Calculated properties

formula, symmetry, system, lab value, method, remark, result
orthorhombic Fe₅Pd₆Cu, Immm, -, -, DFT (r2SCAN), -, cell volume per atom 13.7 Å³/atom
Ca2YbRuO6, P21/c, -, -, DFT (r2SCAN), -, largest sphere-integrated spin magnetic moment 1.58 μ_B; mean spin-splitting energy over the uppermost 1 eV of the occupied bands 0.024 eV; avg. spin splitting (CBM to CBM + 1 eV) 0.014 eV; energy change from the most favourable altermagnetic order to the most favourable competing order 1.4 meV per magnetic atom
film of cadmium germanium arsenide (110) on magnesium silicon arsenide (110), -, -, -, r2SCAN+rVV10 with HSE06 band edges, this method missed its lab check, valence band offset of CdGeAs₂ with respect to MgSiAs₂ 0.62 eV; conduction band offset of CdGeAs₂ with respect to MgSiAs₂ -0.69 eV
Ba₃Nb₂O₈(0001)/yttrium oxyfluoride (0001) interface, -, -, -, r2SCAN+rVV10, -, W_sep 0.27 J/m2; closest atomic contact across the interface 2.77 Å; interfacial dipole -0.25 eV
orthorhombic LaAlGe₂, Cmcm, -, -, DFT (r2SCAN), -, magnitude of the Al quadrupole coupling constant 2.86 MHz; Al NQR frequency ν_NQR (highest line) 0.857 MHz
RaCr(PO4)2, C2/m, -, -, r2SCAN+U, -, Ra-site Vzz -26.1 ×10²¹ V/m²; (Vxx − Vyy)/Vzz at the Ra site 0.42; Cr-site Vzz -6.23 ×10²¹ V/m²; (Vxx − Vyy)/Vzz at the Cr site 0.94; magnitude of the Cr quadrupole coupling constant 22.6 MHz; Cr NQR frequency ν_NQR (highest line) 12.9 MHz
rhombohedral HfZrN₂, R3̄m, bromine interstitial defect, -, DFT (r2SCAN), with one N atom pushed out of its site, excess volume of the cell with one added Br atom over the pristine cell 29.1 Å³
triclinic CsH₃P₂O₇·H₂O, P1̄, -, -, hybrid DFT (HSE06), -, clamped-ion dielectric permittivity ε(∞) 2.24; index of refraction (n) 1.50; double refraction 0.030; sub-bandgap reflectance 0.040; αel 13.7 Å³ per formula unit
tetragonal Co₃Ga, P4/mmm, -, -, DFT (r2SCAN), -, incompressibility 177 GPa
triclinic RbHg₂TcBr₈, P1̄, -, -, r2SCAN+rVV10, -, avg. Bader charge (Rb) 0.87 e; avg. Bader charge (Hg) 0.70 e; avg. Bader charge (Tc) 1.24 e; avg. Bader charge (Br) -0.44 e
FeSi-type RhSn, -, -, -, PBEsol with spin–orbit coupling, -, unscreened plasma frequency 1.8 eV; root-mean-square Fermi velocity 0.29 ×10⁶ m/s; logarithmic average phonon frequency ω_log 15 meV; λ-weighted rms phonon frequency √⟨ω²⟩ 17 meV; Eliashberg function moment 2∫ω α²F(ω) dω 38 meV²; λ-weighted median phonon energy 15 meV
Li3Y2PuS6, C2/m, -, -, DFT (r2SCAN), -, effective mass of electrons 10.00 m0
orthorhombic BaCaMnS₃, Pnma, -, -, DFT (r2SCAN), -, average volume of barium atoms by Bader partitioning 26.3 Å³; average volume of calcium atoms by Bader partitioning 14.3 Å³; average volume of manganese atoms by Bader partitioning 13.1 Å³; average volume of sulfur atoms by Bader partitioning 31.0 Å³
Pb3Zn3V2TeO14, P321, -, -, DFT (r2SCAN), -, V-site Vzz -1.59 ×10²¹ V/m²; (Vxx − Vyy)/Vzz at the V site 0.00; magnitude of the V quadrupole coupling constant 2.00 MHz; V NQR frequency ν_NQR (highest line) 0.430 MHz; Te-site Vzz 0.56 ×10²¹ V/m²; (Vxx − Vyy)/Vzz at the Te site 0.00
KCu3Se2, C2/m, electrons, -, r2SCAN with spin–orbit coupling, "The undoped crystal's own electrons and holes change the coefficient by 10 μV/K or more up to 10¹⁸ per cm³ at 600 K and up to 10¹⁹ at 900 K, and the second set's often at heavier doping and lower temperature too. Those values hang on the gap, and on giving electrons and holes the same relaxation time. r2SCAN usually makes a gap too narrow. HSE06 gives these bands a gap of 1.02 eV", maximum power factor divided by relaxation time at 300 K 1.7 ×10¹⁰ W/(m K² s); maximum power factor divided by relaxation time at 600 K 5.3 ×10¹⁰ W/(m K² s); maximum power factor divided by relaxation time at 900 K 10 ×10¹⁰ W/(m K² s)
CsYHgSe3, Cmcm, -, "density = 5.954 g/cm³ (orthorhombic, calculated from X-ray cell)", r2SCAN+rVV10, -, shear modulus μ 18.1 GPa; elastic modulus (E) 44.7 GPa; Poisson ratio 0.24; volumetric mass density 5.91 g/cm³; bulk modulus of elasticity 26.8 GPa; universal anisotropy index A^U 0.77
ScBr2I, C2/m, "sheet, 1 layer", -, rVV10, -, cleavage energy Ecl 0.25 J/m2
orthorhombic MgGaF₅, C222₁, -, -, DFT (r2SCAN), -, theoretical Eg 6.82 eV
diamond-cubic Ge, Fd3̄m, -, -, r2SCAN with spin–orbit coupling, "The undoped crystal's own electrons and holes change the coefficient by 10 μV/K or more up to 10¹⁹ per cm³ at 600 K and up to 10¹⁹ at 900 K, and the second set's often at heavier doping and lower temperature too. Those values, of which some even have their sign reversed, hang on the gap, and on giving electrons and holes the same relaxation time. r2SCAN usually makes a gap too narrow. HSE06 gives these bands a gap of 0.69 eV", "S (undoped, 300 K) -344 μV/K; S (undoped, 600 K) -207 μV/K; S (undoped, 900 K) -158 μV/K"
cubic Ca₆AlSnO₂, Fm3̄m, "(001) biaxial strain, ε = +3%", -, PET-MAD-S 1.6 (machine-learned potential), -, cell volume per atom 23.5 Å³/atom
tetragonal Ca₂Rh₃PdGa₄, P4̄m2, -, -, DFT (r2SCAN), -, unscreened free-electron (Drude) plasma energy 4.10 eV; minimum unscreened ħω_p over polarizations 3.30 eV; lowest bulk plasmon energy 13.28 eV; plasmonic figure of merit −ε′/ε″ at 633 nm 0.60; total solar absorptance of an opaque surface 34 %; light transmittance τv of a 10 nm layer 30 %
monoclinic K₃CrBr₆, P2₁/c, -, -, hybrid DFT (HSE06), -, theoretical Eg 3.29 eV
monoclinic NaHg₂AlF₈, C2/m, -, -, DFT (r2SCAN), -, Na-site Vzz -1.86 ×10²¹ V/m²; (Vxx − Vyy)/Vzz at the Na site 0.92; magnitude of the Na quadrupole coupling constant 4.69 MHz; Na NQR frequency ν_NQR (highest line) 2.65 MHz; Al-site Vzz 1.28 ×10²¹ V/m²; (Vxx − Vyy)/Vzz at the Al site 0.56
ε-Ag₃Sn, Pmmn, uniaxial strain ∥ [010]: -0.75%, -, r2SCAN+SOC, doubtful, electronic density of states near the Fermi level (within about 0.2 eV) 0.253 states/eV per atom
tetragonal Cs₂MoF₅, P4/mmm, -, -, DFT (PBEsol), not the ground state, net magnetization 0.38 Bohr magnetons per atom
triclinic Sr₄Hf₃SnO₁₂, P1̄, "strontium vacancy defect, Wyckoff position 2i (0.5, 0.03, 0.25)", -, DD-RSH-CAM, -, E(+3/+2) - E_VBM 0.96 eV; E_CBM - E(+3/+2) 6.31 eV; E(-1/-2) - E_VBM 2.05 eV; E_CBM - E(-1/-2) 5.22 eV
monoclinic TiMoGe₄, C2/m, -, -, DFT (r2SCAN), -, cell volume per atom 15.5 Å³/atom
triclinic C₁₄H₁₆Cl₂GaNP₂S₂, P1̄, -, -, r2SCAN+rVV10, -, average volume of nitrogen atoms by Bader partitioning 19.3 Å³; average volume of hydrogen atoms by Bader partitioning 6.7 Å³; average volume of gallium atoms by Bader partitioning 11.6 Å³; average volume of carbon atoms by Bader partitioning 12.0 Å³; average volume of phosphorus atoms by Bader partitioning 6.2 Å³; average volume of sulfur atoms by Bader partitioning 32.2 Å³
tetragonal KLi₂CuI₄, I4̄2m, -, -, r2SCAN+rVV10, -, K-site Vzz 0.34 ×10²¹ V/m²; (Vxx − Vyy)/Vzz at the K site 0.00; magnitude of the K quadrupole coupling constant 0.490 MHz; K NQR frequency ν_NQR (highest line) 0.245 MHz; Li-site Vzz 0.138 ×10²¹ V/m²; (Vxx − Vyy)/Vzz at the Li site 0.00
ScSeS, P-1, -, -, r2SCAN+rVV10, -, volumetric mass density 4.09 g/cm³; E_hull (compound itself excluded from the hull) 54 meV/atom; atomisation energy per atom 5.04 eV atom⁻¹
triclinic Na₄PbO₄, P1̄, -, -, DFT (r2SCAN), -, effective mass of electrons 0.45 m0
monoclinic Cu₂HgSiTe₃S, Cm, "tellurium vacancy defect, 2a site at x = 0.64, y = 0, z = 0.19, growth conditions giving the lowest defect formation energy", -, r2SCAN+rVV10 with HSE06 band edges, -, "formation energy (charge +2, Fermi level at VBM) 1.89 eV; formation energy (charge 0, Fermi level at VBM) 1.43 eV; formation energy (charge -1, Fermi level at VBM) 2.00 eV; formation energy (charge -2, Fermi level at VBM) 2.87 eV"